crystal & symmetry & case & theory & remark & result \\
\hline
Cu2ZnSnS4 & P-42c & - & HSE06 with spin–orbit coupling & - & thermoelectric power of the undoped crystal at 900 K with density-of-states scattering -702 uV/K \\
amorphous Sc0.8Hf0.2O1.37N0.15 on GaN & - & - & r²SCAN with hybrid band edges & a learned potential made the glass; this method failed a lab check: barrier for electrons & CBO (insulator − the semiconductor) 1.64 eV \\
Cs4Y3NpS8 & R-3m & - & r²SCAN+rVV10 & - & magnetic moment 0.00 Bohr magnetons per atom \\
Rh3Se8/ZnSe(001) & - & - & r²SCAN with HSE06 band edges & this method failed its lab check & n-type barrier height 1.69 eV; p-type barrier height 0.60 eV \\
Na3OsO4(OH)2 & P21/m & - & r²SCAN shifted to the HSE06 gap & - & computed optical absorption onset relative to Eg 0.03 eV; absorption threshold for vertical transitions at α = 10 μm⁻¹ 2.29 eV; α_dir(589 nm) 0.00 per μm; ideal solar conversion efficiency of a 0.5 micron thick PV cell without phonon-assisted absorption 13.3 % \\
Ba2NiCuAs2 & P-6m2 & - & HSE06 & doubtful: it includes the strain energy of another functional's geometry & formation energy per atom -0.85 eV/atom \\
Cs2LiNiCl6 & P-3m1 & - & r²SCAN+U+rVV10 & - & electron occupation of the 5p subshell per cesium atom 6.0; cesium 5p band centre (filled states only, Fermi level at zero) -6.10 eV; electron occupation of the 3d subshell per nickel atom 8.2; nickel 3d band centre (filled states only, Fermi level at zero) -3.39 eV; electron occupation of the 3p subshell per chlorine atom 5.6; chlorine 3p band centre (filled states only, Fermi level at zero) -1.62 eV \\
ferroelectric orthorhombic HfO2 & - & (Sc_Hf + V_O) complex & HSE06 & - & association energy for Fermi energy at mid-gap (> 0 is attractive) 0.82 eV; association energy for neutral defects (> 0 is attractive) 3.63 eV \\
La2CuNiO6 & P-1 & - & HSE06 & - & largest sphere-integrated Cu moment magnitude 0.95 μB; largest sphere-integrated Ni moment magnitude 0.84 μB; largest sphere-integrated O moment magnitude 0.12 μB \\
ordered Sr0.25Ca0.75Ag & Pmm2 & - & r2SCAN & - & Vzz(Sr) -0.07 ×10²¹ V/m²; EFG asymmetry (Sr) 0.83; magnitude of the Sr quadrupole coupling constant 0.509 MHz; highest ν_NQR(Sr) 0.080 MHz \\
Mo2P4O15 & P21/c & - & r²SCAN+U & - & density 3.13 g/cm³ \\
MnGe2F6 & C2/c & - & HSE06 & - & computed Eg^dir 5.04 eV \\